r2SCAN run on SrAg (space group P4/mmm) (remark: doubtful: it includes the strain energy of another functional's geometry) finished: mixing enthalpy (reference states: Sr and Ag, both in space group Fm-3m) = -248.8 meV per atom